First-principles data

* Y5Au4In (space group P4/mmm): r²SCAN mean Bader effective charge Q_B of Y 1.69 e, mean Bader effective charge Q_B of Au -1.77 e, mean Bader effective charge Q_B of In -1.34 e